Computed values

ZrO2(001) (baddeleyite type)/Ta(110) interface
functional: r2SCAN+rVV10
remark: this method failed a lab check: a work of adhesion's change between two substrates
work of separation: 2.56 J/m²
work of adhesion (limited to the metal's work of cohesion): 2.56 J/m²
contact angle: 96.0 degrees

AgInAl4Se8 (space group C2, no. 5)
functional: r2SCAN+rVV10 and r2SCAN
remark: signs depend on the cell's orientation
piezoelectric strain constant d14: -2.0 pC/N
piezoelectric strain constant d16: 5.4 pC/N
piezoelectric strain constant d21: 4.5 pC/N
piezoelectric strain constant d22: -3.4 pC/N
piezoelectric strain constant d23: -1.5 pC/N
piezoelectric strain constant d25: -3.5 pC/N